{"formula": "P6/mmm VB2(10-12) on Pm-3m Ti3AlC(100)", "xc": "r²SCAN+rVV10", "work of separation [J m⁻²]": 4.67, "shortest interatomic distance across the interface [Å]": 1.62, "contact potential [eV]": -0.590}
{"formula": "Ir (001) coating on GaN (10−10)", "xc": "r²SCAN+rVV10", "remark": "this method failed its lab check", "work of separation [J m⁻²]": 3.09, "work of adhesion (limited to the metal's work of cohesion) [J m⁻²]": 3.09, "wetting angle θ [°]": 98}